First-principles data

MgB [R-3m] / r²SCAN+rVV10 (remark: In frozen waves, with the same functional and other k-points, the mode nearest to the one at 530 cm⁻¹ lies at 558, so that frequency is doubtful) / rate of change of the top mode's frequency with pressure: 3.8 cm-1/GPa / Grüneisen constant of the highest-frequency vibration: 0.56 / γ_min for phonon modes with ω ≥ 50 cm-1: 0.56 / bulk modulus: 94 GPa
NaSbTe2 [R-3m] / the RPA on formation and cohesion (on r²SCAN's orbitals) / cohesive energy E_coh from ACFDT-RPA: 2.57 eV/atom / formation energy in the random phase approximation: -0.52 eV/atom
Co6La12Sb [Im-3, #204] / r2SCAN meta-GGA / electronic density of states N(EF) with SO coupling: 0.64 per eV per atom
NiO6PdPt2 [Cmmm, #65] / r²SCAN+U (remark: without LO-TO splitting) / top zone-centre optical mode: 743 cm⁻¹